Task: estimate the DFT (r2SCAN) result for NaTeO2Cl (P21/m).
Answer: field gradient Vzz (Na) 0.69 ×10²¹ V/m², field gradient's asymmetry (Na) 0.40, quadrupole coupling size (Na) 1.75 MHz, highest NQR line (Na) 0.896 MHz, field gradient Vzz (Te) -63.9 ×10²¹ V/m² and field gradient's asymmetry (Te) 0.34

Task: estimate the r2SCAN+rVV10 result for a hexagonal Ru(0001)/trirutile ZnSb$_{2}$O$_{6}$(101) junction.
Answer: shortest distance across 2.02 Å and interface dipole -0.891 eV

Q: What does DFT (r2SCAN) give for Nb$_{3}$Mo$_{5}$ (Imm2)?
A: The elastic constant (C44) is 141 GPa, the elastic constant (C55) is 79.3 GPa and the elastic constant (C66) is 75.8 GPa.

Task: estimate the r2SCAN+rVV10 result for a TaN(11$\bar{2}$0) [P$\bar{6}$m2]/ferroelectric orthorhombic HfO$_{2}$(210) junction.
Answer: shortest distance across 1.98 Å and interface dipole 1.55 eV

Task: estimate the r2SCAN+rVV10 result for YVSe$_{4}$ (P$\bar{1}$).
Answer: field gradient Vzz (Y) 2.96 ×10²¹ V/m², field gradient's asymmetry (Y) 0.84, field gradient Vzz (V) -2.57 ×10²¹ V/m², field gradient's asymmetry (V) 0.49, quadrupole coupling size (V) 3.23 MHz and highest NQR line (V) 0.675 MHz

Task: estimate the GW (G0W0 from r2SCAN) result for scheelite-type BaWO$_{4}$ (I4$_{1}$/a) (-1.2% [001] uniaxial strain).
Answer: theoretical band gap 7.21 eV

Task: estimate the AM05 result for VRuGa (I4mm).
Answer: volume 13.3 Å³/atom

Task: estimate the hybrid DFT (HSE06) result for LiFeO3 (R-3).
Answer: theoretical band gap 2.62 eV

Q: What does DFT (r2SCAN) give for Ba$_{8}$PtAg$_{2}$In (P2/m)?
A: The states at the Fermi level per eV per atom of its element (Ba 5d) is 0.90, the states at the Fermi level per eV per atom of its element (Pt 5d) is 0.051, the states at the Fermi level per eV per atom of its element (Ag 4d) is 0.014, the states at the Fermi level per eV per atom of its element (In 5s) is 0.070 and the states at the Fermi level per eV per atom of its element (In 5p) is 1.38.

Q: What does Boltzmann equation in r2SCAN give for ilmenite NiTiO$_{3}$ (R$\bar{3}$) (remark: without scattering by spins)?
A: The ratio of the best direction's lattice thermal conductivity to the worst's at 300 K by the Boltzmann equation in r2SCAN is 1.06, the lattice thermal conductivity in its worst direction at 300 K by the Boltzmann equation in r2SCAN is 11.08 W/(m K) and the mean lattice thermal conductivity in r2SCAN at 300 K is 11.31 W/(m K).

Q: What does r2SCAN+U+rVV10 give for KCuBr3 (P21/c)?
A: The mean Bader charge (K) is 0.85 e, the mean Bader charge (Cu) is 0.83 e and the mean Bader charge (Br) is -0.56 e.

Task: estimate the r2SCAN+rVV10 result for C$_{24}$H$_{16}$Cl$_{2}$CuN$_{2}$O$_{4}$ (P$\bar{1}$).
Answer: hole mass (along [1−10]) 17 m_e

Task: estimate the DFT (r2SCAN) result for V5CuB6 (Amm2).
Answer: density 5.95 g/cm³, energy above competing phases 87 meV/atom, cohesive energy 6.10 eV/atom and states at Fermi level 0.49 per eV per atom

Task: estimate the DFT (r2SCAN) result for YNbNi$_{2}$Sn$_{2}$ (Pmn2$_{1}$).
Answer: energy above hull 0.0 meV/atom, cohesive energy 4.96 eV/atom, density 7.64 g/cm³ and formation energy with spin-orbit coupling -0.562 eV/atom

Q: What does r2SCAN+rVV10+SOC give for V2TaIr (P42/mmc)?
A: The density of states within about 0.2 eV of the Fermi level is 0.618 states/eV per atom.

Q: What does DFT (r2SCAN) give for a (110)-oriented surface of CsCl-type RhGa (top layer RhGa, then RhGa)?
A: The surface energy is 1.29 J/m2.

Task: estimate the r2SCAN+rVV10 result for a rhombohedral CuAlO$_{2}$(11$\bar{2}$0)/TiO$_{2}$(100) [P4$_{2}$/mnm] junction.
Answer: work of separation 1.35 J/m², shortest distance across 1.74 Å and interface dipole -1.22 eV

Task: estimate the DFT (r2SCAN) result for WRh (Pmma) (-1.2% biaxial strain in the (010) plane) (remark: without LO-TO splitting).
Answer: highest zone-center phonon frequency 235 cm-1

Q: What does HSE06+D3(BJ) give for AgAuCl$_{4}$ (C2/c)?
A: The lowest optical phonon at the zone centre (negative if imaginary) is 27.20 cm⁻¹.

Task: estimate the DFT (r2SCAN) result for FrLa$_{2}$F$_{7}$ (Cmmm).
Answer: electron mass (along a) 0.55 m_e, electron mass (along c) 0.63 m_e and electron mass (along b) 0.63 m_e

Task: estimate the r2SCAN with HSE06 band edges result for crystalline Ta on amorphous HfO2 with 4.5 O/nm² between them (remark: a learned potential made the glass; doubtful).
Answer: hole barrier 4.289 eV

Task: estimate the hybrid DFT (HSE06) result for TmPS (Pnma) (remark: 4f levels left out).
Answer: theoretical band gap 0.56 eV

Task: estimate the DFT (r2SCAN) result for SrMg$_{2}$Cd$_{4}$ (I4/mmm).
Answer: colour CIELAB (L*) 89, colour CIELAB (a*) -1, colour CIELAB (b*) 1 and colour CIELAB (C*) 1

Task: estimate the r2SCAN shifted to the HSE06 gap result for RaWN$_{3}$ (C2/m).
Answer: theoretical onset above band gap 0.09 eV, onset of direct absorption at 10 per μm 2.40 eV, direct absorption at 589 nm 0.00 per μm and efficiency of an ideal solar cell 0.5 μm thick by direct absorption 18.2 %

Task: estimate the DFT (r2SCAN) result for Sc$_{3}$Ru$_{2}$Sn (P4/mmm).
Answer: plasma frequency 4.49 eV, rms Fermi velocity 6.40 ×10⁵ m/s, resistivity times mean free path 16.2 ×10⁻¹⁶ Ω m², lowest plasma frequency 3.85 eV, highest plasma frequency 4.78 eV and resistivity times mean free path along best axis 14.5 ×10⁻¹⁶ Ω m²

Q: What does DFT (r2SCAN) give for CaCu$_{2}$As$_{2}$ (P$\bar{3}$m1)?
A: The lowest optical phonon at the zone centre (negative if imaginary) is 56.59 cm⁻¹.

Task: estimate the PET-OMat-S (machine-learned potential) result for Ru$_{2}$CoNi$_{2}$Al$_{3}$ (R3m) (+2% [1$\bar{1}$00] uniaxial strain).
Answer: volume 12.7 Å³/atom

Task: estimate the DFT-PBEsol result for PdPt$_{2}$Al$_{3}$ (P4/mmm).
Answer: lowest optical phonon at the zone centre (negative if imaginary) 60.33 cm⁻¹

Q: What does r2SCAN+rVV10 give for C$_{12}$H$_{10}$F$_{3}$N$_{3}$O (P$\bar{1}$)?
A: The field gradient Vzz (O) is -14.1 ×10²¹ V/m², the field gradient's asymmetry (O) is 0.36, the quadrupole coupling size (O) is 8.71 MHz and the highest NQR line (O) is 2.55 MHz.

Task: estimate the DFT (r2SCAN) result for Y2PdGa12 (P4/nbm).
Answer: mean Bader charge (Y) 1.64 e, mean Bader charge (Pd) -0.97 e and mean Bader charge (Ga) -0.19 e

Task: estimate the r2SCAN+rVV10 shifted to the HSE06 gap result for AmI2 (P21/c).
Answer: theoretical onset above band gap 0.14 eV, onset of direct absorption at 10 per μm 2.74 eV, direct absorption at 589 nm 0.00 per μm and efficiency of an ideal solar cell 0.5 μm thick by direct absorption 11.6 %

Task: estimate the DFT (r2SCAN) result for ZrNiIr (P63/mmc).
Answer: shear modulus 71 GPa and Young's modulus 192 GPa